| Formula | Space group | Theory | Result |
|---|---|---|---|
| NOF$_{3}$ (nitrogen oxide trifluoride) | R3m, rhombohedral | r2SCAN+rVV10 | cell volume (hexagonal axes, 15 atoms) 207.4 Å³; volume per atom 13.83 Å³ |
| Mg$_{3}$VN$_{2}$Se$_{2}$ | Pc, monoclinic | r2SCAN+rVV10 | cell volume (80 atoms) 1294 Å³; volume per atom 16.18 Å³ |
| Cs2AgSbCl6 double perovskite | Fm-3m | PBEsol+D3(BJ) | unit cell volume (Z = 4) 1135 Å³ |
| LuScMg$_{3}$Cd$_{3}$ | Pmm2, orthorhombic | r²SCAN | unit-cell volume 174.1 Å³; number of atoms in the cell 8 |
| SrMgH$_{4}$ | Cmc2$_{1}$, orthorhombic | GGA-PBEsol | unit cell volume (24 atoms) 288.9 Å³ |
| HfZr2Ag | P4/mmm | GGA-PBEsol | conventional cell volume (4 atoms) 82.49 Å³ |
| K$_{12}$MoO$_{6}$ | R-3, rhombohedral | r²SCAN | volume of the unit cell (hexagonal axes, 57 atoms) 2065 Å³; volume per atom 36.22 Å³ |
| SnTaO$_{3}$N | Cm, monoclinic | r²SCAN | cell volume 144.0 Å³; number of formula units Z 2 |
| NbMoC | P4/nmm, tetragonal | GGA-PBEsol | conventional cell volume (6 atoms) 76.44 Å³ |
| In$_{2}$SnS | I-42d, tetragonal | SOGGA | unit cell volume (Z = 4) 482.1 Å³ |
| hcp metallic rhodium | - | GGA-PBE | cell volume V (2 atoms) 28.25 Å³ |
| Sr2Se3 | P-1 | optB88-vdW | unit-cell volume 152.7 Å³; number of formula units Z 1; volume per atom 30.54 Å³ |